* CsMnS₃ [P1̄]: r²SCAN+rVV10 DOS-weighted average phonon frequency ω_av 183 1/cm, Θ_D from the first moment of the phonon DOS 351 K, largest gap in the vibrational density of states (VDOS) 63 1/cm, zero-point energy correction 34.0 meV/atom, isochoric specific heat capacity (298 K) 0.403 J/(g K)
* amorphous Se-Sb-Ge (31 at.% Sb and 22 at.% Ge, balance Se): r²SCAN+rVV10 (remark: a learned potential made the glass) material density 5.15 g/cm³